Simulation summary

With PBEsol+DMFT, we obtain for a sheet of HfTaV2S8 (P2/m) (1 layer) a Sommerfeld parameter γ of 62.17 mJ/(mol K²).

Calculations on Mo2IrGe2 (No. 127) with PBEsol+DMFT yield a Sommerfeld parameter γ of 17.010 mJ/(mol K²).

With PBEsol+DMFT, we obtain for Co3Ni (No. 187) a Sommerfeld parameter γ of 54.92 mJ/(mol K²).

With PBEsol+DMFT, we obtain for a Co3Ag(11-20) slab (No. 187) (5.2 Å thick film) a Sommerfeld parameter γ of 155.12 mJ/(mol K²).

Calculations on Ti2InAlC (No. 123) with PBEsol+DMFT yield a Sommerfeld parameter γ of 10.395 mJ/(mol K²).

With PBEsol+DMFT, we obtain for TiVFeCo (No. 216) (biaxial ε∥ = +0.8%, (001) plane) a Sommerfeld parameter γ of 33.440 mJ/(mol K²).

Calculations on ZrNbFe2P2 (Pmn21) (+4.5% shear strain between [001] and [010]) with PBEsol+DMFT yield a Sommerfeld parameter γ of 10.398 mJ/(mol K²).

Calculations on Co2RuSi2 (No. 139) (biaxial ε∥ = +1%, (001) plane) with PBEsol+DMFT yield a Sommerfeld parameter γ of 22.815 mJ/(mol K²).

Calculations on NbSnS2Se2 (No. 164) (biaxial ε∥ = +0.5%, (0001) plane) with PBEsol+DMFT yield a Sommerfeld parameter γ of 7.050 mJ/(mol K²).

Calculations on YCuO3 (No. 167) (+1.6% equibiaxial strain in (0001), other strain components zero) with PBEsol+DMFT yield a Sommerfeld parameter γ of 4.495 mJ/(mol K²).

With PBEsol+DMFT, we obtain for DyCo3B2 (No. 191) a Sommerfeld parameter γ of 8.526 mJ/(mol K²).

With PBEsol+DMFT, we obtain for Co4Pt3 (No. 139) a Sommerfeld parameter γ of 173.32 mJ/(mol K²).

Calculations on a FeCu2Al4(11-20) slab (No. 166) (10.2 Å thick film) with PBEsol+DMFT yield a Sommerfeld parameter γ of 12.817 mJ/(mol K²).

With PBEsol+DMFT, we obtain for Y2Ru2Zn (No. 71) (applied [010]–[100] shear of +3.6%) a Sommerfeld parameter γ of 13.145 mJ/(mol K²).

Calculations on V6AlFeN2 (Amm2) with PBEsol+DMFT yield a Sommerfeld parameter γ of 29.14 mJ/(mol K²).

Calculations on NiPtSe2 (No. 58) (same cell size and shape as NiPdSe2) with PBEsol+DMFT yield a Sommerfeld parameter γ of 6.632 mJ/(mol K²).

With PBEsol+DMFT, we obtain for an Y2Rh2In(010) slab (No. 71) (5.8 Å thick film) a Sommerfeld parameter γ of 8.315 mJ/(mol K²).

With PBEsol+DMFT, we obtain for Y2CoIr2Pd (C2/m) (remark: not the ground state) a Sommerfeld parameter γ of 30.612 mJ/(mol K²).

With PBEsol+DMFT, we obtain for Ti6O (No. 162) (biaxial ε∥ = +2%, (11-20) plane) a Sommerfeld parameter γ of 16.394 mJ/(mol K²).

Calculations on Hf2Ir2Co2InSn (P-4m2) with PBEsol+DMFT yield a Sommerfeld parameter γ of 73.272 mJ/(mol K²).

Calculations on a BaPdP(11-20) slab (No. 187) (4.2 Å thick film) with PBEsol+DMFT yield a Sommerfeld parameter γ of 5.715 mJ/(mol K²).

Calculations on a TaMoN2(11-20) slab (No. 187) (4.3 Å thick film) with PBEsol+DMFT yield a Sommerfeld parameter γ of 6.248 mJ/(mol K²).

With PBEsol+DMFT, we obtain for TiAu2 (I4/mmm) a Sommerfeld parameter γ of 6.819 mJ/(mol K²).

Calculations on Sr2MoWO6 (No. 12) with PBEsol+DMFT yield a Sommerfeld parameter γ of 20.84 mJ/(mol K²).